When Mg₂SiSe₄ in #121 is calculated with r2SCAN+rVV10 and r2SCAN (remark: signs depend on the cell's orientation), the piezoelectric strain coefficient d14 is 8.1 pC/N and the piezoelectric strain coefficient d36 is 22.8 pC/N.

When kurgantaite (SrCaB₅O₉Cl·H₂O) is calculated with r²SCAN (remark: signs depend on the cell's orientation), the piezoelectric strain coefficient d21 is 9.7 pC/N, the piezoelectric strain coefficient d22 is -9.6 pC/N, the piezoelectric strain coefficient d23 is 4.7 pC/N, the piezoelectric strain coefficient d24 is 5.9 pC/N, the piezoelectric strain coefficient d25 is 1.5 pC/N and the piezoelectric strain coefficient d26 is -2.6 pC/N.

We ran r2SCAN+U and HSE06 on SnScCo₂O₆ in #146 (remark: signs depend on the cell's orientation) and found that its piezoelectric strain coefficient d11 is 0.1 pC/N, its piezoelectric strain coefficient d14 is -0.8 pC/N, its piezoelectric strain coefficient d15 is 1.0 pC/N, its piezoelectric strain coefficient d22 is 1.9 pC/N, its piezoelectric strain coefficient d31 is 0.2 pC/N and its piezoelectric strain coefficient d33 is -4.3 pC/N.

When V₂CdCs₂O₆Cl₂ in #8 is calculated with r²SCAN (remark: signs depend on the cell's orientation), the piezoelectric strain coefficient d11 is 10.3 pC/N, the piezoelectric strain coefficient d12 is -7.3 pC/N, the piezoelectric strain coefficient d13 is -3.2 pC/N, the piezoelectric strain coefficient d15 is -15.3 pC/N, the piezoelectric strain coefficient d24 is 6.2 pC/N and the piezoelectric strain coefficient d26 is 1.0 pC/N.

We ran r2SCAN+rVV10 and r2SCAN on Sr₃Ba₃As₄P₂ in #189 (remark: signs depend on the cell's orientation) and found that its piezoelectric strain coefficient d11 is -3.9 pC/N.

We ran r²SCAN on Al₃InN₄ in #8 (remark: signs depend on the cell's orientation) and found that its piezoelectric strain coefficient d31 is 3.0 pC/N, its piezoelectric strain coefficient d32 is -2.0 pC/N, its piezoelectric strain coefficient d33 is -0.7 pC/N and its piezoelectric strain coefficient d35 is -0.5 pC/N.

When inverse spinel magnesium indium oxide in #91 is calculated with r²SCAN (remark: signs depend on the cell's orientation), the piezoelectric strain coefficient d14 is -0.1 pC/N.

When wurtzite lanthanum nitride in #186 is calculated with r²SCAN (remark: signs depend on the cell's orientation), the piezoelectric strain coefficient d15 is -3.0 pC/N, the piezoelectric strain coefficient d31 is -29.4 pC/N and the piezoelectric strain coefficient d33 is 82.8 pC/N.